Calculated properties

formula & symmetry & system & theory & remark & result \\
\hline
Cs$_{2}$PoBr$_{6}$ & Fm$\bar{3}$m, No. 225 & mobile holes (h⁺) & r2SCAN + SOC & - & peak τ-scaled power factor σS²/τ at 300 K 16 ×10¹⁰ W/(m K² s); peak τ-scaled power factor σS²/τ at 600 K 20 ×10¹⁰ W/(m K² s); peak τ-scaled power factor σS²/τ at 900 K 22 ×10¹⁰ W/(m K² s) \\
Sc2GaAl2N5 & R3m & on the lattice of Sc2InAl2N5 & r2SCAN0 & - & theoretical lowest direct band-gap energy E$_{dir}$ 3.796 eV \\
CaHCl$_{3}$ & P2$_{1}$/c, No. 14 & - & hybrid DFT (HSE06) & - & theoretical bandgap 7.2 eV \\
SnNi$_{2}$VLuGe & P$\bar{4}$m2, No. 115 & - & hybrid DFT (HSE06) & - & max. atomic moment 1.67 μ_B; magnetization 0.05 T \\
ordered CaSe$_{0.2}$S$_{0.8}$ & C2/m, No. 12 & calculated at 600 K & DFT (r2SCAN) & - & ω at 50% κ$_{ph}$ accumulation (100 nm grains) 101 cm⁻¹; ω at 90% κ$_{ph}$ accumulation (100 nm grains) 207 cm⁻¹ \\
Mg5Au3 & I4/mcm & - & DFT (r2SCAN) & - & volume-specific absorption cross-section σ$_{abs}$/V of a small sphere in H₂O (400–700 nm) 12 μm²/μm³; volume-specific absorption cross-section σ$_{abs}$/V of a small sphere in H₂O (700–1350 nm) 1.7 μm²/μm³ \\
vanadium dihydride & I4/mmm, No. 139 & - & DFT (r2SCAN) & - & Re ε$_{r}$ at 633 nm wavelength 5.0; imaginary permittivity ε″ at 633 nm 22 \\
SnZrSc$_{2}$B & P4/mmm, No. 123 & - & DFT (r2SCAN) & - & ε″ (interband, 3 eV) 16; ε″ (interband, 5 eV) 9.7 \\
maricite-type VMgAgO$_{4}$ & - & Mo$_\text{V}$ center & r2SCAN with HSE06 band edges & further charges may be stable & ZPL energy for hole capture by the 0 charge state 2.96 eV; Franck–Condon relaxation energy on hole trapping by the 0 charge state 0.80 eV; mean phonon energy ħω for hole capture at q = 0 74 meV; lower bound on the electron–phonon coupling strength (Huang–Rhys S) for hole capture at defect charge 0 10.8; classical barrier ΔE$_{b}$ for non-radiative hole capture in the 0 charge state 1.46 eV; PL band maximum ħω_max for radiative capture of a VBM hole in charge state 0 2.16 eV \\
baddeleyite-type hafnium(IV) oxide & - & (S$_\text{O}$–N$_\text{i}$) defect complex & PBE0 & S_O–N_i(-1) can rearrange into a lower defect; S_O–N_i can rearrange into a lower defect; a level of S_O–N_i may be missing & metastable (−/2−) CTL above the VBM 3.98 eV \\
Pd$_{4}$La$_{2}$As$_{3}$Te & P$\bar{4}$m2, No. 115 & V$_\text{As}$ (q = 0) center (5-fold site), 30-atom cell, μ$_{i}$ = μ$_{i}$(pure element) & DFT (PBEsol) & - & formation energy 2.4 eV \\
Zn$_{4}$Rh$_{5}$Ge & P4/mmm, No. 123 & - & DFT (r2SCAN) & - & Rh 4d projected DOS at the Fermi level (states/eV per Rh atom) 0.47; Zn 3d projected DOS at the Fermi level (states/eV per Zn atom) 0.016; Ge 4s projected DOS at the Fermi level (states/eV per Ge atom) 0.12; Ge 4p projected DOS at the Fermi level (states/eV per Ge atom) 0.11 \\